Computed values

Task: estimate the r2SCAN shifted to the HSE06 gap result for K2PtCl4F2 (#139).
Answer: refractive index at 589 nm (across c) 1.90 and refractive index at 589 nm (along c) 1.68